Computed values

When HfMnAs2 in P-3m1 is calculated with DFT (r2SCAN), the energy above the ground-state hull is 31 meV atom⁻¹, the cohesive energy Ec is 4.64 eV/atom, the density of states at the Fermi level is 0.27 per eV per atom, the bare linear specific-heat coefficient γb is 2.56 mJ/(mol K²), the mass density is 8.38 g/cm3 and the ΔEf with SOC is -0.801 eV/atom.
When FeNi₂ in Cmcm is calculated with DFT (r2SCAN), the energy above the ground-state hull is 137 meV atom⁻¹, the cohesive energy Ec is 4.64 eV/atom, the density of states at the Fermi level is 0.99 per eV per atom, the bare linear specific-heat coefficient γb is 7.02 mJ/(mol K²) and the mass density is 8.71 g/cm3. As measured, FeNi2 (awaruite, Pm-3m) has a density of 8.1 g/cm³ (natural mineral, specific gravity, minor Co, S and SiO2).
We ran DFT (r2SCAN) on ScHfFeRu in P4mm and found that its energy above the ground-state hull is 132 meV atom⁻¹, its cohesive energy Ec is 5.71 eV/atom, its density of states at the Fermi level is 0.79 per eV per atom, its bare linear specific-heat coefficient γb is 7.40 mJ/(mol K²), its mass density is 9.61 g/cm3 and its ΔEf with SOC is -0.379 eV/atom.
When FePdPtZn in I4̄m2 is calculated with DFT (r2SCAN), the energy above the ground-state hull is 44 meV atom⁻¹, the cohesive energy Ec is 4.40 eV/atom, the density of states at the Fermi level is 0.33 per eV per atom, the bare linear specific-heat coefficient γb is 3.08 mJ/(mol K²), the mass density is 12.54 g/cm3 and the ΔEf with SOC is -0.411 eV/atom.
We ran DFT (r2SCAN) on Sr₂BeReN₄ in P2₁/m and found that its energy above the ground-state hull is 4 meV atom⁻¹, its cohesive energy Ec is 5.21 eV/atom, its density of states at the Fermi level is 0.25 per eV per atom, its bare linear specific-heat coefficient γb is 4.80 mJ/(mol K²), its mass density is 6.05 g/cm3 and its ΔEf with SOC is -0.945 eV/atom.
We ran DFT (r2SCAN) on MnRh₃Pt₁₂ in P4/mmm and found that its energy above the ground-state hull is 15 meV atom⁻¹, its cohesive energy Ec is 5.62 eV/atom, its density of states at the Fermi level is 1.32 per eV per atom, its bare linear specific-heat coefficient γb is 49.6 mJ/(mol K²), its mass density is 18.77 g/cm3 and its ΔEf with SOC is -0.135 eV/atom.